## CaCo2Al3Si4 in P-3m1
r²SCAN results
unit cell volume (Z = 1): 164.6 Å³
volume per atom: 16.46 Å³

## Ag<sub>2</sub>BaS<sub>4</sub>Sn in I222
GGA-PBE results
unit cell volume (16 atoms): 417.9 Å³

## Al<sub>4</sub>As<sub>5</sub>B<sub>4</sub>PSb<sub>2</sub> in P1
GGA-PBEsol results
unit cell volume: 298.9 Å³
number of atoms in the cell: 16

## MgNiGe3As4 in P3m1
r2SCAN+rVV10 results
unit cell volume (Z = 8): 1524 Å³
volume per atom: 21.17 Å³

## hcp lutetium
PET-MAD-S 1.6 (machine-learned potential) results
unit cell volume: 56.24 Å³
number of atoms in the cell: 2
volume per atom: 28.12 Å³

## BaCoF<sub>4</sub> in I4<sub>1</sub>/a
r2SCAN+U results
unit cell volume: 400.6 Å³
number of formula units Z: 4

## CrHfCN in Cm
GGA-PBEsol results
unit cell volume (8 atoms): 81.34 Å³

## B<sub>12</sub>ClN<sub>3</sub>Sc<sub>7</sub>Ti<sub>3</sub> in P3m1
r²SCAN results
unit cell volume (Z = 1): 268.6 Å³
volume per atom: 10.33 Å³

## LaNaSr<sub>2</sub>Te<sub>4</sub> in P4/nmm
r²SCAN results
unit cell volume (16 atoms): 579.7 Å³

## Bi<sub>2</sub>MnTe<sub>4</sub> (manganese bismuth telluride) in R-3m
r2SCAN+rVV10 results
unit cell volume (hexagonal axes, Z = 3): 671.4 Å³
volume per atom: 31.97 Å³

## B2 ruthenium aluminide in Pm-3m
GGA-PBEsol results
unit cell volume: 26.37 Å³
number of formula units Z: 1

## PtCdSeTe in P4/mmm
r2SCAN+SOC results
unit cell volume: 89.09 Å³
number of formula units Z: 1